DFT results

Q: What does SCAN+rVV10 give for BaCsP in #129?
A: The unit-cell volume (6 atoms) is 252.0 Å³.

Task: estimate the DFT (LDA) result for AlFeGe in #107.
Answer: unit-cell volume 74.41 Å³, number of atoms in the cell 6 and volume per atom 12.40 Å³

Q: What does DFT-PBE give for Ge6Lu4Ni7 in #229?
A: The unit-cell volume (34 atoms) is 528.0 Å³.

Q: What does DFT (LDA) give for CPb in #187?
A: The unit-cell volume (2 atoms) is 32.61 Å³.

Q: What does HISS give for InMgZr2 in #47?
A: The unit-cell volume (4 atoms) is 87.32 Å³ and the volume per atom is 21.83 Å³.

Task: estimate the DFT-HSE06 result for Ca5SSe3SrTe2 in #8.
Answer: unit-cell volume (Z = 2) 688.5 Å³ and volume per atom 28.69 Å³

Q: What does DFT-PBEsol give for GeMg2N4Si in #7?
A: The unit-cell volume is 179.2 Å³ and the number of formula units Z is 2.

Task: estimate the rigid-ion Morse (force field) result for BaSrTi2O6 (BST 50/50) in #160 (remark: doubtful).
Answer: unit-cell volume (hexagonal axes) 373.8 Å³, number of atoms in the cell 30 and volume per atom 12.46 Å³

Q: What does SOGGA give for B2Ta3 in #127?
A: The unit-cell volume is 123.5 Å³ and the number of formula units Z is 2.

Q: What does WC give for RbAuF4 (rubidium tetrafluoroaurate(III)) in #71?
A: The unit-cell volume is 406.1 Å³ and the number of atoms in the cell is 24.

Task: estimate the PET-OMAD-S (machine-learned potential) result for Au2ScSn in #139 (remark: doubtful).
Answer: unit-cell volume 153.0 Å³ and number of formula units Z 2

Q: What does DFT-HSE06 give for Ag3Ti in #194 (remark: doubtful)?
A: The unit-cell volume is 141.9 Å³ and the number of formula units Z is 2.

Task: estimate the PBE0 result for Hf2O6Si in #121.
Answer: unit-cell volume 201.2 Å³ and number of formula units Z 2

Task: estimate the DFT-r2SCAN result for Mo2AsN in P-6m2.
Answer: unit-cell volume 51.49 Å³ and number of atoms in the cell 4

Q: What does DFT-HSE06 give for CuAgSn in R-3m?
A: The unit-cell volume (hexagonal axes) is 352.9 Å³, the number of formula units Z is 6 and the volume per atom is 19.60 Å³.

Q: What does r2SCAN+U+rVV10 give for Ag2CuO4 in I41/a?
A: The unit-cell volume is 320.6 Å³, the number of atoms in the cell is 28 and the volume per atom is 11.45 Å³.

Task: estimate the DFT-r2SCAN result for AlGa3P4 in #121.
Answer: unit-cell volume 325.4 Å³, number of formula units Z 2 and volume per atom 20.34 Å³

Task: estimate the PET-MAD-S 1.6 (machine-learned potential) result for Cu5Mg3 in #38.
Answer: unit-cell volume (16 atoms) 228.6 Å³

Q: What does DFT-PBEsol give for Sb4Se3Te3 in #12?
A: The unit-cell volume is 578.3 Å³ and the number of formula units Z is 2.

Task: estimate the vdW-DF2 result for AsNi5Zr in #123.
Answer: unit-cell volume 102.6 Å³ and number of atoms in the cell 7

Task: estimate the SevenNet-0 (machine-learned potential) result for PbTe2Zn in #12.
Answer: unit-cell volume (Z = 6) 785.5 Å³ and volume per atom 32.73 Å³

Q: What does DFT-r2SCAN give for Sc4MgRu5 in P4/mmm?
A: The unit-cell volume (Z = 1) is 160.3 Å³.

Task: estimate the PET-OMat-S+D3(BJ) (machine-learned potential) result for InGaP2 in P3m1.
Answer: unit-cell volume 182.8 Å³ and number of formula units Z 2

Q: What does DFT-r2SCAN give for h-ditungsten trinitride?
A: The unit-cell volume (Z = 2) is 111.8 Å³.